Crystal	Space group	Method	Remark	Result
Ac2O2(SO4)	C2/c	r2SCAN	-	Ac 6d electron count per atom (filled states) 1.1; centre of gravity of the occupied Ac 6d states with respect to the top of the valence band -2.07 eV; Ac 5f electron count per atom (filled states) 0.4; centre of gravity of the occupied Ac 5f states with respect to the top of the valence band -1.62 eV; S 3p electron count per atom (filled states) 1.2; centre of gravity of the occupied S 3p states with respect to the top of the valence band -6.93 eV
IrPTe	P2_13	r2SCAN	-	shear modulus G 114 GPa; E 278 GPa
InGa5Sn	P4/mmm	r2SCAN	-	real part of the relative permittivity at 633 nm -47; imaginary permittivity ε″ at 633 nm 25
MnTi3N3	P4/nmm	a learned potential, on a structure that the potential relaxed and DFT didn't	-	equilibrium volume V0 from ML force field relaxation only (no DFT relaxation) 9.80 Å3/atom; formation energy from a machine-learning potential on its own relaxed structure without DFT relaxation -1.501 eV per atom; MLIP energy above competing phases (MLIP-relaxed structure, no DFT relaxation) 38 meV atom⁻¹
amorphous In14.8Sn8.5Zn8.5W5.2O63.1	-	r2SCAN+rVV10	a learned potential made the glass	average Z*(In) 3.38 e; average Z*(O) -2.08 e; average Z*(Sn) 4.03 e; average Z*(W) 5.52 e; average Z*(Zn) 2.19 e
LiCdPuO5	C2/c	r2SCAN+U	-	E above hull 115 meV atom⁻¹; density 6.50 g/cm^3
LaRhAsO	P4/nmm	r2SCAN	-	C11 184 GPa; C12 58.8 GPa; C13 71.6 GPa; C33 117 GPa; C44 45.3 GPa; C66 41.1 GPa
Ba7Fe7F34	C2/m	r2SCAN+U	-	E_form -3.37 eV per atom